Calculated properties

## Fe₃Pt₂Ni [C2/m, no. 12], under an applied pressure of 3 GPa
PBEsol results
maximum first-shell Ni–neighbour separation r_max: 2.629 Å
ΔV/V: -1.280 %